Formula; Symmetry; Method; Remark; Result
Fe3NiB4; Imm2, No. 44; GGA-PBEsol; -; cell volume V (Z = 2) 124.3 Å³
Mn2FeIn; F-43m, No. 216; r²SCAN; not the ground state; "cell volume V 251.5 Å³; number of formula units Z 4"
Hf4Si2CN; P-3m1; HSE; -; "cell volume V (8 atoms) 120.7 Å³; volume per atom 15.09 Å³"
Hf2ZrTiO8; Amm2, No. 38; GGA-PBEsol; -; "cell volume V 254.9 Å³; number of formula units Z 2"
Ag2Zn2Al; C2/c; r²SCAN; -; "cell volume V (20 atoms) 311.2 Å³; volume per atom 15.56 Å³"
BAlPSb; I212121, No. 24; PET-OMat-S (machine-learned potential); -; "cell volume V (Z = 8) 623.4 Å³; volume per atom 19.48 Å³"
BaLa2Se4; Cmcm, No. 63; r2SCAN+rVV10; -; cell volume V (28 atoms) 908.0 Å³
Mn4Fe2Pd2CoNi3; I4mm, No. 107; GGA-PBEsol; -; "cell volume V 295.0 Å³; number of atoms in the cell 24; volume per atom 12.29 Å³"
TaNb2P3; Amm2, No. 38; PET-OMat-S (machine-learned potential); -; cell volume V (12 atoms) 193.4 Å³
Li5Zr2; R-3m; GGA-PBEsol; -; "cell volume V (hexagonal axes) 402.9 Å³; number of atoms in the cell 21"
CdHg3O4; Pm-3m; r²SCAN; -; cell volume V (8 atoms) 112.2 Å³
wurtzite indium(III) arsenide; -; GGA-PBEsol; -; "cell volume V 112.2 Å³; number of atoms in the cell 4"
SrLaCuGa; F-43m, No. 216; HSE; -; cell volume V (16 atoms) 434.4 Å³
CoAgNi; P3m1, No. 156; MACE-MPA-0 (machine-learned potential); -; "cell volume V 40.34 Å³; number of formula units Z 1; volume per atom 13.45 Å³"
Ta5VRhNi; Pmm2, No. 25; r²SCAN; -; "cell volume V (Z = 1) 128.3 Å³; volume per atom 16.04 Å³"
Pb2CaWO6; I4/m; GGA-PBE; -; "cell volume V (20 atoms) 290.2 Å³; volume per atom 14.51 Å³"
BaLaPd2P2; C2/m, No. 12; PET-MAD-S 1.6 (machine-learned potential); -; cell volume V (12 atoms) 272.0 Å³
CoNiSi2; Pmn21, No. 31; r²SCAN; -; cell volume V (16 atoms) 186.5 Å³
Al4GeC4; P63mc; r²SCAN; -; "cell volume V (18 atoms) 208.6 Å³; volume per atom 11.59 Å³"
Zn2ZrTiO6; C2/m, No. 12; r²SCAN; -; cell volume V (20 atoms) 249.0 Å³
KNa2NpO4; Fmmm, No. 69; r²SCAN; -; cell volume V (Z = 8) 913.3 Å³
VW2SiGe5; Cm, No. 8; GGA-PBEsol; -; "cell volume V 259.5 Å³; number of atoms in the cell 18; volume per atom 14.42 Å³"
CaSn2; Cmmm; r²SCAN; -; cell volume V (12 atoms) 324.7 Å³
wurtzite silver(I) iodide; -; LDA; -; "cell volume V 129.0 Å³; number of formula units Z 2"